Within DFT-r2SCAN, sodium trithiophosphate (#36) is found to have a unit cell volume (Z = 4) of 648.0 Å³. YSeS (#129) was studied in vdW-DF3-opt2, where its unit cell volume (6 atoms) equals 125.9 Å³. SrZnAs2O7 (#14) was studied in DFT-r2SCAN, where its cell volume V (Z = 4) equals 605.0 Å³. Within DFT-PBE, Er2Cr3Pd2 (#63) is found to have a cell volume V (28 atoms) of 521.1 Å³. Zn4ScAlO7 (#194) was studied in rigid-ion Morse (force field), where its unit cell volume equals 288.7 Å³, its number of atoms in the cell equals 26 and its volume per atom equals 11.10 Å³. Within r2SCAN+rVV10, Ag2Sc2NpSe6 (#12) is found to have a unit-cell volume (Z = 2) of 535.9 Å³. Within rVV10, niobium dioxide (#8) is found to have a unit-cell volume (6 atoms) of 75.59 Å³. Within DFT-r2SCAN, MgZn2-type ScOs2 is found to have a conventional cell volume of 198.1 Å³ and a number of formula units Z of 4. Within DFT-r2SCAN, Sm2Cu3Sn6 (I4mm) is found to have a cell volume of 502.7 Å³ and a number of formula units Z of 2. Within DFT-PBE, AlVO4 (I-4m2) is found to have a cell volume V of 125.1 Å³ and a number of atoms in the cell of 12. Sr2PtGeO6 (#87) was studied in DFT-r2SCAN, where its unit cell volume equals 235.4 Å³ and its number of formula units Z equals 2. BeIn2Si5S12 (P1) was studied in DFT-r2SCAN, where its unit cell volume (Z = 1) equals 442.2 Å³.